{"compound": "trigonal GeO2(10-10)/Ir(111)", "method": "r²SCAN+rVV10", "remark": "an idealized interface; this method failed its lab check", "inverse interface capacitance with relaxed ions [m²/F]": -2.5, "added equivalent oxide thickness with relaxed ions [Å]": -0.9}
{"compound": "LaSe(100)/Ru(10-10)", "method": "r²SCAN+rVV10", "work of separation [J/m²]": 3.03, "shortest distance across [Å]": 2.52, "contact potential [eV]": -2.57}
{"compound": "Co2Pt2Ni3", "space_group": "No. 12", "system": "under uniaxial strain of +1.6% in the [010] direction", "method": "GGA-PBEsol", "longest distance from Ni to its first shell of neighbours [Å]": 2.610, "mean transverse strain [%]": -0.582}
{"compound": "YCoNi3Sn6", "space_group": "No. 8", "method": "r²SCAN", "lattice constant a [Å]": 9.352, "lattice constant b [Å]": 9.474, "lattice constant c [Å]": 6.685, "density [g/cm³]": 8.130, "mean distance to the nearest neighbour [Å]": 2.570, "β of the conventional cell [°]": 134.4}
{"compound": "PdPt9Cu2", "space_group": "No. 123", "method": "r²SCAN", "colour CIELAB (L*)": 89, "colour CIELAB (a*)": -1, "colour CIELAB (b*)": 4, "colour CIELAB (C*)": 4}
{"compound": "Na2HgPb", "space_group": "No. 216", "method": "HSE", "calculated band gap [eV]": 0.0}
{"compound": "Ta4GaC2P", "space_group": "No. 187", "method": "HSEsol", "volume [Å³/atom]": 14}
{"compound": "C18H15AgN4O4", "space_group": "No. 2", "system": "electrons", "method": "HSE06+SOC", "remark": "The electrons are so heavy that they may hop rather than move in bands, which the calculation assumes", "Seebeck coefficient at 600 K (doping 1e+18 per cm³) [μV/K]": -760, "Seebeck coefficient at 600 K (doping 1e+19 per cm³) [μV/K]": -562, "Seebeck coefficient at 600 K (doping 1e+20 per cm³) [μV/K]": -363, "Seebeck coefficient at 600 K (doping 1e+21 per cm³) [μV/K]": -155}